First-principles data

When ZrTe₃ (space group P2₁/m) is calculated with rev-vdW-DF2, the cell volume is 232.8 Å³ and the number of atoms in the cell is 8.
When SnSiO4 (space group Cmmm) is calculated with DFT (PBE), the cell volume is 123.9 Å³ and the number of formula units Z is 2.
We ran PBE+D3(BJ) on K2GeBr6 (space group P21/c) and found that its cell volume is 549.0 Å³, its number of atoms in the cell is 18 and its volume per atom is 30.50 Å³.
We ran DFT (r2SCAN) on CaSm2Gd5N8 (space group I4/mmm) and found that its cell volume is 497.0 Å³ and its number of formula units Z is 2.
When ZrO₂ (space group P4₂/nmc) is calculated with DFT (PBEsol), the cell volume (Z = 2) is 66.59 Å³ and the volume per atom is 11.10 Å³.
When Sc₂ZrIr₃ (space group Cmmm) is calculated with DFT (r2SCAN), the cell volume (12 atoms) is 204.6 Å³ and the volume per atom is 17.05 Å³.
We ran hybrid DFT (HSE06) on NiAs-type AlAs and found that its cell volume is 71.86 Å³ and its number of atoms in the cell is 4.
We ran r2SCAN+rVV10 on GeB₃₉P₄₀ (space group P4̄) and found that its cell volume is 943.2 Å³ and its number of formula units Z is 1.
When Sr₂AsCl (space group R3̄m) is calculated with DFT (PBEsol), the cell volume (hexagonal axes, 12 atoms) is 361.1 Å³.
When Ir₃Ni₂ (space group R3̄m) is calculated with DFT (PBEsol), the cell volume (hexagonal axes, Z = 3) is 192.1 Å³ and the volume per atom is 12.81 Å³.
We ran hybrid DFT (HSE06) on MgZrO₃ (space group R3c) and found that its cell volume (hexagonal axes, Z = 6) is 343.5 Å³.
When ScPd₅P (space group P4/mmm) is calculated with SevenNet-l3i5 (machine-learned potential), the cell volume (Z = 1) is 110.7 Å³.
We ran DFT (PBEsol) on LiHSe (space group R3m) and found that its cell volume (hexagonal axes, Z = 3) is 135.6 Å³ and its volume per atom is 15.07 Å³.
We ran PET-OMat-S (machine-learned potential) on Ir2P2TeS (space group P21) and found that its cell volume is 206.4 Å³ and its number of formula units Z is 2.
When Al3PAs2 (space group Imm2) is calculated with DFT-LDA, the cell volume (Z = 2) is 258.9 Å³.
When MgCrO₄ (space group Pnma) is calculated with DFT (r2SCAN), the cell volume is 304.1 Å³, the number of formula units Z is 4 and the volume per atom is 12.67 Å³.
When Ca₅Mg (space group P6̄m2) is calculated with rev-vdW-DF2, the cell volume (Z = 1) is 236.2 Å³ and the volume per atom is 39.37 Å³.
We ran r2SCAN+SOC on SrAu₂In₂ (space group P4/nmm) and found that its cell volume (10 atoms) is 248.2 Å³ and its volume per atom is 24.82 Å³.
We ran PET-MAD-S 1.6 (machine-learned potential) on LiSr₂CuAs₂ (space group P6̄m2) and found that its cell volume (Z = 1) is 137.4 Å³ and its volume per atom is 22.91 Å³.
We ran SevenNet-l3i5 (machine-learned potential) on HfTiO₄ (space group I4̄m2) and found that its cell volume (12 atoms) is 155.5 Å³.
When Pd₄AgAu₂ (space group C2/c) is calculated with EAM (force field), the cell volume is 437.0 Å³ and the number of formula units Z is 4.
We ran DFT (r2SCAN) on Mg₄SnTe₂Se₃ (space group Cm) and found that its cell volume is 608.2 Å³ and its number of formula units Z is 2.
When InGa₃As₃Sb (space group Cm) is calculated with CHGNet 0.3.0 (machine-learned potential), the cell volume is 425.7 Å³ and the number of formula units Z is 2.
When BaAl2TiO6 (space group R32) is calculated with MACE-MPA-0 (machine-learned potential), the cell volume (hexagonal axes) is 337.4 Å³, the number of formula units Z is 3 and the volume per atom is 11.25 Å³.
We ran DFT (r2SCAN) on NaNdTi₂O₆ (space group Pmn2₁) and found that its cell volume (20 atoms) is 227.2 Å³ and its volume per atom is 11.36 Å³.
When Pt₂CuAl (space group Pmmn) is calculated with DFT (r2SCAN), the cell volume (8 atoms) is 110.3 Å³.
When Pd3Ni3Ge2Si2 (space group Cm) is calculated with DFT (r2SCAN), the cell volume (Z = 2) is 281.7 Å³.
When Cd₃Hg₂Te₅ (space group I4̄m2) is calculated with DFT-LDA, the cell volume is 668.4 Å³, the number of formula units Z is 2 and the volume per atom is 33.42 Å³.
When Hf₃Zn₂Sn (space group P4/mmm) is calculated with optB88-vdW, the cell volume (6 atoms) is 117.8 Å³.
When Al₃As₂Sb (space group I4̄m2) is calculated with PET-OMAD-S (machine-learned potential), the cell volume (Z = 2) is 298.3 Å³.
We ran DFT (r2SCAN) on KBi₂ (space group Fd3̄m) (remark: doubtful: the k-mesh, or the interpolation on it, may be too coarse) and found that its cell volume is 856.8 Å³ and its number of formula units Z is 8.
When Ni₃In (space group P6₃/mmc) is calculated with DFT (PBEsol), the cell volume is 100.0 Å³ and the number of formula units Z is 2.